Computed values

According to HSEsol, hafnium germanate (HfGeO4) (C2, No. 5) has a unit-cell volume of 1457 Å³, a number of formula units Z of 24 and a volume per atom of 10.12 Å³.
According to r2SCAN, Y3Ni2Al3O12 (Ia-3d) has a unit-cell volume (Z = 8) of 1784 Å³.
At the r2SCAN level, ScCu4Sn (F-43m) shows a unit-cell volume (Z = 4) of 350.4 Å³.
According to PBEsol, Sc2SbSe (R3m, No. 160) has a unit-cell volume (hexagonal axes) of 269.3 Å³ and a number of formula units Z of 3.
According to PET-OMat-S (machine-learned potential), Hf3Rh (Fm-3m) has a unit-cell volume of 308.4 Å³, a number of formula units Z of 4 and a volume per atom of 19.28 Å³.
According to PBEsol, SnSiO4 (P2_1, No. 4) has a unit-cell volume of 176.3 Å³ and a number of atoms in the cell of 12.
According to r2SCAN+D4, Ag6BiSb (Pmm2, No. 25) has a unit-cell volume of 157.5 Å³ and a number of formula units Z of 1.
According to PBEsol, Pt2NiCu3 (C2/m, No. 12) has a unit-cell volume (Z = 2) of 150.4 Å³.
According to r2SCAN, KRhO3 (Pm-3m, No. 221) has a unit-cell volume (Z = 1) of 60.00 Å³.
At the r2SCAN+U level, Ba3Sr2Fe3O12 (P1, No. 1) shows a unit-cell volume (Z = 1) of 284.4 Å³ and a volume per atom of 14.22 Å³.
According to PET-OMat-S (machine-learned potential), AlW2 (Fmmm, No. 69) has a unit-cell volume (12 atoms) of 189.4 Å³ and a volume per atom of 15.78 Å³.
At the r2SCAN level, ScNi6P4 (P-6m2) shows a unit-cell volume of 129.8 Å³ and a number of formula units Z of 1.